Simulation summary

| Compound | Symmetry | System | Method | Remark | Result |
|---|---|---|---|---|---|
| YCrTiO5 | Pbam | - | r²SCAN+U | - | rms displacement along one axis at 298 K (Y) 0.066 Å; rms displacement along one axis at 298 K (Cr) 0.057 Å; rms displacement along one axis at 298 K (Ti) 0.058 Å; rms displacement along one axis at 298 K (O) 0.077 Å |
| vertical PtSe₂/WTeS heterostructure of monolayers | - | - | r²SCAN+rVV10 with HSE06 band edges | this method failed a lab check: barrier for holes | hole barrier from the lower sheet into the upper -0.171 eV |
| Ti₄Pt₄In₂BiSb | I-4 | - | DFT-PBEsol | - | lowest optical phonon at the zone centre (negative if imaginary) 73.04 cm⁻¹ |
| Cu₂SiSeS₂ | Imm2 | (100) facet, Cu₂SiSeS₂ termination above Cu₂SiSeS₂, from the bulk band edges | DFT-HSE06 | - | surface ionization energy 5.62 eV |
| Ba₈IrAu₂ | C2/m | - | r²SCAN+rVV10 | - | exfoliation energy 36.0 meV/Å²; exfoliation energy 227 meV/atom; layer states at Fermi level 0.84 per eV per atom; layer work function 2.44 eV; layer thickness between outermost nuclei 5.29 Å |
| La₂Cu₃AuAs₄ | P-4m2 | - | DFT-r2SCAN | - | interband ε2 (0.5 eV) 32; interband ε2 (0.75 eV) 23; interband ε2 (1 eV) 19; interband ε2 (1.25 eV) 17; interband ε2 (1.5 eV) 18; interband ε2 (2 eV) 23 |
| SrCa3Pt | Pbcm | - | DFT-r2SCAN | - | density 3.78 g/cm³; energy above competing phases 27 meV/atom; cohesive energy 3.24 eV/atom; states at Fermi level 0.48 per eV per atom |
| Cu2O3 | Fdd2 | - | r²SCAN + SOC | The undoped crystal's own electrons and holes change the coefficient by 10 μV/K or more up to 10¹⁸ per cm³ at 300 K, up to 10²⁰ at 600 K and up to 10²¹ at 900 K, and the second set's often at heavier doping and lower temperature too. Those values, of which some even have their sign reversed, hang on the gap, and on giving electrons and holes the same relaxation time. r2SCAN usually makes a gap too narrow. HSE06 gives these bands a gap of 1.52 eV; The holes are so heavy that they may hop rather than move in bands, which the calculation assumes | undoped Seebeck coefficient (300 K) -547 μV/K; undoped Seebeck coefficient (600 K) -316 μV/K; undoped Seebeck coefficient (900 K) -237 μV/K |
| Co₃InGe₂ | P6/mmm | - | DFT-r2SCAN | - | field gradient Vzz (Co) -5.02 ×10²¹ V/m²; field gradient's asymmetry (Co) 0.97; quadrupole coupling size (Co) 51.0 MHz; highest NQR line (Co) 9.83 MHz; field gradient Vzz (In) 40.2 ×10²¹ V/m²; field gradient's asymmetry (In) 0.07 |
| YSc₅Pd₆ | Cmmm | - | DFT-r2SCAN | - | states at the Fermi level 0.61 per eV per atom |
| AuPt2Zn | P4/mmm | - | DFT-r2SCAN | without LO-TO splitting | highest zone-center phonon frequency 181 cm⁻¹ |
| La₂Pd₅Sn₃ | Ibam | - | DFT-r2SCAN | - | states at the Fermi level per eV per atom of its element (La 5d) 1.03; states at the Fermi level per eV per atom of its element (La 4f) 0.10; states at the Fermi level per eV per atom of its element (Pd 4d) 0.28; states at the Fermi level per eV per atom of its element (Sn 5s) 0.052; states at the Fermi level per eV per atom of its element (Sn 5p) 0.74 |
| m-LaVO₄ | - | - | DFT-r2SCAN | - | electronic permittivity 4.19; ionic permittivity 11.0; refractive index 2.05; birefringence 0.137; reflectance below the gap 0.118; electronic polarisability 10.3 Å³ per formula unit |
| K₃GeTe₃ | C2/c | - | r²SCAN+rVV10 | - | bulk over shear modulus 1.35; longitudinal sound speed 2.67 km/s; transverse sound speed 1.63 km/s; mean sound speed 1.80 km/s; Debye temperature 161 K; minimum lattice thermal conductivity 0.30 W/(m K) |
| SbVO4 | I41/a | - | DFT-PBEsol | - | median energy of the optical transitions 3.851 eV; hole mass (harmonic mean over directions) 0.828 m_e |
| beta-NaGaO₂ | - | point defect C_{O}, at (0.04, 0.59, 0.36), Wyckoff 4a | r²SCAN with HSE06 band edges | further charges may be stable | unpaired electrons (charge +4) 0.00; unpaired electrons (charge +3) 1; unpaired electrons (charge +2) 0.00; unpaired electrons (charge 0) 2; unpaired electrons (charge -1) 1 |